Calculated properties

compound; functional; remark; result; measured
film of orthorhombic strontium hafnate (010) on cubic strontium sulfide (100); r2SCAN+rVV10; -; "ideal work of separation 1.85 J m-2; closest atomic contact across the interface 2.56 Å; interfacial dipole energy -0.172 eV"; -
film of fcc rhodium(110) on tetragonal copper aluminum disulfide (110); r2SCAN+rVV10; this method failed a lab check: work of separation; ideal work of separation 2.49 J m-2; -
film of rhombohedral IGZO(11-20) on cubic cesium chloride (110); r2SCAN+rVV10; -; "ideal work of separation 0.55 J m-2; closest atomic contact across the interface 2.42 Å; interfacial dipole energy 1.39 eV"; -
film of α-Pt2Si(100) on monoclinic CuAl(001); r2SCAN+rVV10; -; "ideal work of separation 2.91 J m-2; closest atomic contact across the interface 2.39 Å; contact potential difference 1.36 eV"; -
interface between silver(001) and silica(100) (rutile structure); r2SCAN+rVV10; this method failed a lab check: a work of adhesion's change between two substrates; "ideal work of separation 0.38 J m-2; work of adhesion (limited to the metal's work of cohesion) 0.38 J m-2; wetting angle 135 deg"; Ag on SiO2: work of adhesion = 0.174 J/m² (1373 K, liquid metal, in He-5%H2, sessile drop)
film of body-centered tetragonal indium(001) on cubic PmPo(100); r2SCAN+rVV10; -; "ideal work of separation 1.24 J m-2; closest atomic contact across the interface 3.34 Å; contact potential difference 0.704 eV"; -
film of cubic indium arsenide (110) on tetragonal hafnium oxide (001), coincidence cell 2; r2SCAN+rVV10; -; "ideal work of separation 0.438 J m-2; closest atomic contact across the interface 2.23 Å; interfacial dipole energy -0.408 eV"; -
film of monoclinic HZO(102) [ferroelectric hafnia (210)] on rhombohedral CaPdF6(01-12); r2SCAN+rVV10; -; "ideal work of separation 1.08 J m-2; closest atomic contact across the interface 2.13 Å; interfacial dipole energy -0.74 eV"; -
film of tetragonal barium titanate (100) on tetragonal lanthanum copper oxyselenide (102); r2SCAN+rVV10; -; "ideal work of separation 1.49 J m-2; closest atomic contact across the interface 1.94 Å; interfacial dipole energy 0.57 eV"; -
film of cubic cesium hexachlorostannate (111) on rhombohedral Sb2Te2Se(0001); r2SCAN+rVV10; -; "ideal work of separation 0.197 J m-2; closest atomic contact across the interface 3.75 Å; interfacial dipole energy -0.231 eV"; -
film of tetragonal magnesium fluoride (110) on tetragonal InGaAs2(100) [zincblende (110)]; r2SCAN+rVV10; -; "ideal work of separation 0.302 J m-2; closest atomic contact across the interface 2.36 Å; interfacial dipole energy 0.169 eV"; -
interface between cobalt(0001) and hafnium nitride (001) (rock salt structure); r2SCAN+rVV10; -; "ideal work of separation 3.35 J m-2; work of adhesion (limited to the metal's work of cohesion) 3.35 J m-2; wetting angle 71.7 deg; film–substrate separation 2.20 Å"; -
film of trigonal lanthanum oxide (0001) on apatite Ca5P3O12F(11-20); r2SCAN+rVV10; -; "ideal work of separation 0.93 J m-2; closest atomic contact across the interface 2.17 Å; interfacial dipole energy 0.73 eV"; -
Fm-3m Rh2P(111) on P-3m1 Ni2In3(0001); r2SCAN+rVV10; -; "ideal work of separation 2.04 J m-2; closest atomic contact across the interface 2.47 Å; contact potential difference 0.31 eV"; -
film of pyrite-type palladium diantimonide (100) on hexagonal vanadium phosphide (10-10); r2SCAN+rVV10; -; "ideal work of separation 1.21 J m-2; closest atomic contact across the interface 2.54 Å; contact potential difference -0.04 eV"; -
film of tetragonal Ba4As2O(101) on trigonal Mg4Ta2O9(0001); r2SCAN+rVV10; -; "ideal work of separation 1.45 J m-2; closest atomic contact across the interface 1.91 Å; interfacial dipole energy -0.64 eV"; -
interface between indium(101) and aluminum fluoride (01−12) (rhombohedral trifluoride structure); r2SCAN+rVV10; this method failed a lab check: a work of adhesion's change between two substrates; "ideal work of separation 0.25 J m-2; work of adhesion (limited to the metal's work of cohesion) 0.25 J m-2; wetting angle 122 deg"; -
film of tetragonal Ba2TiSi2O8(100) on trigonal erbium oxyselenide (0001); r2SCAN+rVV10; -; "ideal work of separation 0.93 J m-2; closest atomic contact across the interface 1.66 Å; interfacial dipole energy -0.63 eV"; -
film of anti-bixbyite magnesium phosphide (110) on cubic boron arsenide (110); r2SCAN+rVV10; -; "ideal work of separation 1.06 J m-2; closest atomic contact across the interface 1.99 Å; interfacial dipole energy -1.40 eV"; -
film of fcc gold(111) on rhombohedral Bi3Se4(0001); r2SCAN+rVV10; -; "ideal work of separation 0.674 J m-2; closest atomic contact across the interface 2.72 Å; contact potential difference 0.476 eV"; -
film of cubic LaPd3(100) on trigonal SrZn2P2(0001); r2SCAN+rVV10; this method failed a lab check: work of separation; ideal work of separation 2.12 J m-2; -
film of gallium selenide (0001) (P6_3/mmc) on wurtz-stannite Cu2HgSiS4(010); r2SCAN+rVV10; -; "ideal work of separation 0.273 J m-2; closest atomic contact across the interface 3.49 Å; interfacial dipole energy -0.115 eV"; -
film of tetragonal zinc diphosphide (001) on rhombohedral RbHoO2(0001); r2SCAN+rVV10; -; "ideal work of separation 0.23 J m-2; closest atomic contact across the interface 3.40 Å; interfacial dipole energy 2.06 eV"; -
film of cubic FeCo(110) on hexagonal beryllium oxide (10-10); r2SCAN+rVV10; this method failed a lab check: work of separation; ideal work of separation 1.35 J m-2; -